Simulation summary

| Crystal | Space group | Functional | Result |
|---|---|---|---|
| monoclinic Ag₃Br₂F₆Fe | C2, No. 5 | r2SCAN+U | energy above hull 58 meV/atom; states at Fermi level 0.36 per eV per atom; unenhanced Sommerfeld coefficient 10.1 mJ/(mol K²); density 5.23 g/cm³ |
| trigonal Ag₃Ir₆Ru | P3m1, No. 156 | PBEsol+DMFT | electronic heat capacity coefficient γ 20.49 mJ/(mol K²) |